Simulation summary

compound	space group	method	K_0 [GPa]	experiment
tetragonal ScZrCoZn	#99	r2SCAN	103	-
GdGa3	P63/mmc	r2SCAN	76	-
tetragonal Rh2MoO6	#136	r2SCAN	252	-
scheelite-type lead tungsten oxide	-	r2SCAN	76	bulk modulus = 64 GPa (scheelite type, high-pressure unit-cell compression)
orthorhombic Y4RhAl3	#25	r2SCAN	66	-
hexagonal Y3ZnAl3Si2	#189	r2SCAN	89	-
triclinic CuZn2WO6	#1	r2SCAN	108	-
HfZr3N4	Pmmm	r2SCAN	269	-
monoclinic Sr4Ca3Ag2	#12	r2SCAN	18	-
NaAgZnSnS4	I-4	MACE-MPA-0+D3(BJ) (machine-learned potential)	50	-
rhombohedral Sb2TeS2	#160	r²SCAN+rVV10	37	-
tetragonal Ta2Ti	#139	r2SCAN	160	-